Simulation summary

Pb2O3 (R-3, #148), oxygen vacancy | r2SCAN+rVV10 with HSE06 band edges (remark: further charges may be stable) | no-phonon line energy for electron trapping by the defect in charge state +2 1.27 eV | Franck-Condon shift d_FC for capture of an electron by a center of charge +2 0.77 eV | average phonon energy ⟨ħω⟩ for electron trapping at a defect of charge +2 31 meV | classical barrier for nonradiative electron capture in the +2 charge state 0.08 eV
cubic Si(111) contacted by trigonal Co2AlSi2(0001) | r2SCAN+rVV10 with HSE06 band edges (remark: this method failed a lab check: a barrier's change between two metals on one substrate) | electron injection barrier 0.29 eV | hole injection barrier 0.83 eV
HfTaIn4 (P4/mmm, #123), -1% equibiaxial strain in (001) | hybrid DFT (HSE06) | cell volume per atom 22 Å³/atom
Al7PAs6 (R3m, #160) | PET-OMat-S (machine-learned potential) | minimum optical phonon frequency ω_min at the Γ point (imaginary modes negative) 41.33 cm⁻¹ | Tr(κ_L)/3 at 300 K 47.65 W/(m·K) | κ_L perpendicular to c at 300 K 52.10 W/(m·K) | lattice thermal conductivity parallel to c (300 K) 38.74 W/(m·K) | lattice thermal conductivity (κ_xx + κ_yy + κ_zz)/3 at 300 K with one isotope per element 47.65 W/(m·K)